[DFT-r2SCAN] Ba2Ir3PtSb4 (P-4m2): spectral reflectance R(λ) at 450 nm = 36 %, spectral reflectance R(λ) at 550 nm = 42 %, spectral reflectance R(λ) at 633 nm = 46 %, spectral reflectance R(λ) at 650 nm = 49 %
[r²SCAN with HSE06 band edges] diamond(111)–nickel arsenide interface (remark: this method failed its lab check): electron barrier height = 4.35 eV, hole barrier height = 0.95 eV
[r²SCAN + SOC] Ag3CrO4F (P-43m), valence-band holes (remark: The undoped crystal's own electrons and holes change the coefficient by 10 μV/K or more up to 10¹⁸ per cm³ at 900 K, and the second set's often at heavier doping and lower temperature too. Those values hang on the gap, and on giving electrons and holes the same relaxation time. r2SCAN usually makes a gap too narrow. HSE06 gives these bands a gap of 2.45 eV): thermoelectric power (TEP) at 300 K with doping of 1e+18 per cubic centimetre = 640 μV/K, thermoelectric power (TEP) at 300 K with doping of 1e+19 per cubic centimetre = 442 μV/K, thermoelectric power (TEP) at 300 K with doping of 1e+20 per cubic centimetre = 249 μV/K, thermoelectric power (TEP) at 300 K with doping of 1e+21 per cubic centimetre = 90 μV/K
[DFT-r2SCAN] PrB2C2 (P4/mbm): bulk modulus K = 175 GPa
[r²SCAN+U] CoF2 (cobaltous fluoride) (Fm-3m): G = 50 GPa, modulus of elasticity = 133 GPa [measured: CoF2 (rutile, P42/mnm): shear modulus = 39.22 GPa (298 K, Hill average from single-crystal elastic constants, resonance)]
[DFT-r2SCAN] Sc3PtCu2 (P-3m1): G = 44 GPa, modulus of elasticity = 117 GPa
[DFT-r2SCAN] BaGa2SiO6 (C2/c), at 300 K: volumetric heat capacity at constant volume = 2.05 MJ/(m³ K), 100 × F_cubic/F_harmonic at classical thermal displacements = 15
[DFT-HSE06] CrAlSi (Fdd2): theoretical bandgap energy = 0.00 eV
[DFT-HSE06] Ta4O9 (C2/c): theoretical minimum direct band gap = 1.57 eV, ρ = 9.31 g/cm^3, energy relative to competing phases = 40 meV atom⁻¹
[DFT-r2SCAN] LiCuZrS3 (P21/m): energy above the hull (EAH) = 72 meV atom⁻¹, atomization energy per atom = 4.66 eV atom⁻¹, ρ = 4.11 g/cm^3
[DFT-r2SCAN] CoNi2Pt8 (C2/m): average Bader volume per Co atom = 9.7 Å3, average Bader volume per Ni atom = 10.0 Å3, average Bader volume per Pt atom = 15.9 Å3
[DFT-r2SCAN] Mg2ZnTeO6 (R3): K/μ = 2.32, compressional wave velocity = 6.64 km s⁻¹, transverse elastic wave velocity v_t = 3.47 km s⁻¹, Debye-averaged speed of sound = 3.88 km s⁻¹, θ_D = 525 K, amorphous limit of the lattice thermal conductivity = 1.6 W/m·K
[DFT-r2SCAN] Ca(BrO3)2·H2O(011) surface (P21/c): surface energy = 0.33 J/m2
[DFT-r2SCAN] Cs3Sn2(SO4)2Cl3 (C2/m): theoretical minimum direct band gap = 3.76 eV, theoretical band gap with SOC = 3.37 eV
[DFT-r2SCAN] Zr3MnRh2 (P4/mmm): per-atom electron population of the occupied Zr(4d) states = 3.0, band center ε_4d − E_F of occupied Zr states = -2.57 eV, per-atom electron population of the occupied Mn(3d) states = 5.7, band center ε_3d − E_F of occupied Mn states = -2.57 eV, per-atom electron population of the occupied Rh(4d) states = 8.3, band center ε_4d − E_F of occupied Rh states = -3.22 eV
[mBEEF] Rb2NaCaF6 (Fm-3m): formation enthalpy = -2.99 eV atom⁻¹
[DFT-r2SCAN] Fe10AlB3 (Fm-3m): magnetic moment = 1.67 Bohr magnetons per atom
[DFT-HSE06] pyrochlore yttrium ruthenate, (001) in-plane biaxial strain of -2% (remark: doubtful: the run may have ended in a false, metastable or unconverged electronic or spin state): magnetic moment = 0.00 Bohr magnetons per atom
[DFT-HSE06] MnCu5Sb (P4/mmm): magnetic moment = 0.67 Bohr magnetons per atom
[r²SCAN+rVV10] La5Y3As8 (R-3m): single-crystal elastic constant C11 = 137 GPa, single-crystal elastic constant C12 = 38.5 GPa, single-crystal elastic constant C13 = 52.0 GPa, single-crystal elastic constant C33 = 125 GPa, single-crystal elastic constant C44 = 62.3 GPa, single-crystal elastic constant C14 = -18.4 GPa
[DFT-r2SCAN] thenardite (disodium sulfate): formation enthalpy = -1.97 eV atom⁻¹ [measured: formation enthalpy = -1387.1 kJ/mol (orthorhombic, 298 K)]
[DFT-r2SCAN] LaAgGe2S6 (C2/c): electron effective mass at 24° from [101] = 0.52 m_0, m_e* along b = 0.78 m_0, electron effective mass at 13° from [10−1] = 4.5 m_0
[r²SCAN+rVV10] amorphous Hf71Al16Ta8Zr5 oxide (remark: a learned potential made the glass; this method failed its lab check; its conductivities tend to be low): AF thermal conductivity at 300 K = 0.839 W/m·K, thermal diffusivity D at T = 300 K = 0.331 mm²/s
[r²SCAN+rVV10] Cu2Mo2Te5 (P3): formation enthalpy = -0.18 eV atom⁻¹
[DFT-r2SCAN] La2Pd5Cu5 (Pmmm): resistivity–mean free path product along the worst axis = 25.8 ×10⁻¹⁶ Ω m²
[DFT-r2SCAN] YNbNi10 (Pmmm): Y 4d PDOS at E_F (states/eV/Y atom) = 0.25, Nb 4d PDOS at E_F (states/eV/Nb atom) = 0.95, Ni 3d PDOS at E_F (states/eV/Ni atom) = 0.72
[r²SCAN + SOC] MgTa2N4 (Cmcm), valence-band holes (remark: The undoped crystal's own electrons and holes change the coefficient by 10 μV/K or more up to 10¹⁸ per cm³ at 900 K, and the second set's often at heavier doping and lower temperature too. Those values hang on the gap, and on giving electrons and holes the same relaxation time. r2SCAN usually makes a gap too narrow. HSE06 gives these bands a gap of 1.29 eV): maximum power factor per unit relaxation time (PF/τ) at 300 K = 9.0 ×10¹⁰ W/(m K² s), maximum power factor per unit relaxation time (PF/τ) at 600 K = 24 ×10¹⁰ W/(m K² s), maximum power factor per unit relaxation time (PF/τ) at 900 K = 41 ×10¹⁰ W/(m K² s)
[DFT (LDA)] Sr2IrRhIn4 (Amm2) (remark: doubtful: it includes the strain energy of another functional's geometry): formation enthalpy = -0.49 eV atom⁻¹
[r²SCAN+rVV10] ScSnSe3 (Cmc21): daylight transmission at 10 nm thickness = 44 %, width of the hyperbolic frequency range = 0.47 eV, ⟨ε_2^inter⟩ (800–2500 nm) = 2.2
[r²SCAN+rVV10] C14H24Cu2O22 (P-1): μ_0M_s = 0.046 T
[DFT-r2SCAN] SrMgZnSn2 (P4/nmm): resistivity–mean free path product along the worst axis = 182 ×10⁻¹⁶ Ω m²
[DFT-r2SCAN] Pb6Bi4SnTe11Se2 (P-1): ρ = 7.26 g/cm^3, energy relative to competing phases = 34 meV atom⁻¹, atomization energy per atom = 2.85 eV atom⁻¹